{"compound": "LaPt2ZnSi", "space_group": "P4/nmm, No. 129", "method": "PET-MAD-S 1.6 (machine-learned potential)", "volume of the unit cell (Z = 2) [Å³]": 186.7}
{"compound": "ferrous chloride", "space_group": "P21, No. 4", "method": "rVV10", "remark": "not the ground state", "volume of the unit cell [Å³]": 254.6, "number of atoms in the cell": 12}
{"compound": "C15 HfNi2", "space_group": "Fd-3m, No. 227", "method": "SevenNet-l3i5 (machine-learned potential)", "volume of the unit cell [Å³]": 330.1, "number of atoms in the cell": 24}
{"compound": "In3GaAs4", "space_group": "P3m1, No. 156", "method": "PBEsol", "volume of the unit cell [Å³]": 214.8, "number of formula units Z": 1, "volume per atom [Å³]": 26.86}
{"compound": "Os4GeSi3", "space_group": "R3, No. 146", "method": "r2SCAN", "volume of the unit cell (hexagonal axes) [Å³]": 331.0, "number of formula units Z": 3}
{"compound": "Cd3SSe2", "space_group": "Cc", "method": "PET-OMAD-S (machine-learned potential)", "volume of the unit cell [Å³]": 646.7, "number of atoms in the cell": 24}
{"compound": "HfCuGe2", "space_group": "P4/nmm, No. 129", "method": "r2SCAN", "volume of the unit cell (8 atoms) [Å³]": 129.1}
{"compound": "Al2PAs", "space_group": "P-4m2, No. 115", "method": "GFN1-xTB (tight binding)", "volume of the unit cell [Å³]": 85.78, "number of formula units Z": 1}
{"compound": "Hg2SO4", "space_group": "P2/c", "method": "PBEsol", "volume of the unit cell (14 atoms) [Å³]": 237.7}
{"compound": "stannite Cu2ZnSiTe4", "space_group": "I-42m, No. 121", "method": "PBEsol", "volume of the unit cell [Å³]": 415.4, "number of atoms in the cell": 16, "volume per atom [Å³]": 25.96}
{"compound": "La3AgAu2O6", "space_group": "C2/m", "method": "PBEsol", "volume of the unit cell (Z = 2) [Å³]": 453.7}
{"compound": "In4Al2PAs5", "space_group": "P3m1", "method": "GAM", "volume of the unit cell [Å³]": 332.6, "number of formula units Z": 1, "volume per atom [Å³]": 27.71}
{"compound": "B2 ruthenium aluminide", "method": "PBEsol", "volume of the unit cell (2 atoms) [Å³]": 26.35}
{"compound": "ScNb2Ru3", "space_group": "P4/mmm", "method": "PET-OMat-S (machine-learned potential)", "volume of the unit cell [Å³]": 97.60, "number of formula units Z": 1, "volume per atom [Å³]": 16.27}
{"compound": "TiAgZnIn", "space_group": "P4mm, No. 99", "method": "PET-OMAD-S (machine-learned potential)", "volume of the unit cell (Z = 1) [Å³]": 67.51}
{"compound": "VTa2MoSi8", "space_group": "P4/mmm, No. 123", "method": "PET-OMat-S (machine-learned potential)", "volume of the unit cell [Å³]": 167.9, "number of formula units Z": 1, "volume per atom [Å³]": 13.99}